DFT results

- TaCo2Sb2 [P-3m1]: PET-OMat-S (machine-learned potential) volume of the conventional unit cell 107.5 Å³, number of formula units Z 1, volume per atom 21.49 Å³